Calculated properties

1. ZnPd$_2$Y$_3$ in P4/mmm: r²SCAN E$_{form}$ -0.72 eV/atom
2. AgMoHf$_2$ in P4/mmm: r²SCAN intraband plasma frequency 4.76 eV, square root of the mean-square Fermi velocity 4.75 ×10⁵ m/s, product of resistivity and mean free path 10.9 ×10⁻¹⁶ Ω m², minimum plasma energy ħω_p 4.60 eV, maximum plasma energy ħω_p 5.05 eV, ρλ along the most favorable axis 10.2 ×10⁻¹⁶ Ω m²
3. PtTi$_6$Sb$_2$ in P-62m: r²SCAN unscreened Drude plasma frequency ħω_p 2.97 eV, lowest unscreened intraband plasma energy over electric-field directions 1.59 eV, lowest-energy plasmon 16.90 eV, plasmonic quality factor −ε$_1$/ε$_2$ at 633 nm 0.09, fraction of incident sunlight absorbed by an opaque specimen 43 %, visible light transmittance of a 10 nm film 25 %
4. FeMnZr in Imma, double counting: fixed, kelvin: 600: PBEsol+DMFT at 600 K with a fixed double counting share of the density of states projected onto magnetic ions at the poorer gap edge in dynamical mean-field theory (0 if there is no gap or a wide band sets it) 0.00 %
5. Pt$_2$RuNi$_8$ in P-1: r²SCAN Ni 3d projected DOS at the Fermi level (states/eV per Ni atom) 1.02, Ru 4d projected DOS at the Fermi level (states/eV per Ru atom) 0.83, Pt 5d projected DOS at the Fermi level (states/eV per Pt atom) 0.50
6. NiAuSn4 in P4/mmm: GGA-PBEsol optical reflectance for 589 nm light 67.03 %, refractive index at a wavelength of 589 nm 2.375, extinction coefficient at 589 nm 4.174, refractive index at a wavelength of 193 nm 0.775, extinction coefficient at 193 nm 2.197
7. ThK$_2$Br$_2$Cl$_4$ in I4/mmm: r2SCAN + spin-orbit coupling valence-band spin-splitting energy 0.00 meV, α (VB spin splitting) 0.00 eV Å, energy separation of the spin-split conduction bands 0.00 meV, spin-splitting strength α in the conduction band 0.00 eV Å
8. AlInAsSb in R3m, neutral missing As atom (next to 3 Al and 1 In), cell size N$_{atoms}$ = 32: GGA-PBEsol calculated E$_{gap}$ (HOMO-LUMO) 0.000 eV
9. SnAl$_2$GeSb$_2$Te$_8$ in Pm: rev-vdW-DF2 DOS within ~0.4 eV of E$_F$ 0.164 states/eV per atom
10. ordered Sr$_{0.25}$Ca$_{0.75}$Cu in P3m1: r2SCAN+rVV10 bulk modulus 30 GPa
11. cubic SrMoO3 in Pm-3m, (221) surface: r²SCAN surface energy σ 1.60 J/m2
12. Ga$_{11}$AgBa in C2/m: r²SCAN abs. cross section per particle volume (small sphere in water, 400–700 nm) 5.9 μm²/μm³, abs. cross section per particle volume (small sphere in water, 700–1350 nm) 1.8 μm²/μm³